formula	symmetry	system	functional	result
Na2Ni3Cl8	R-3m	-	r²SCAN+U	volume per atom 21.8 Å³/atom
La6AsP4	Cmcm	-	r²SCAN+rVV10	bulk modulus 66 GPa
MgS2	Pa-3	at 600 kelvin	r²SCAN	frequency at which the normalised accumulated lattice thermal conductivity reaches 50% 96 cm-1; frequency at which the normalised accumulated lattice thermal conductivity reaches 90% 211 cm-1
potassium perrhenate (KReO4)	I41/a	electron carriers	r²SCAN + SOC	300 K Seebeck coefficient when doped to 1e+18 carriers per cubic centimeter -646 uV/K; 300 K Seebeck coefficient when doped to 1e+19 carriers per cubic centimeter -448 uV/K; 300 K Seebeck coefficient when doped to 1e+20 carriers per cubic centimeter -254 uV/K; 300 K Seebeck coefficient when doped to 1e+21 carriers per cubic centimeter -93 uV/K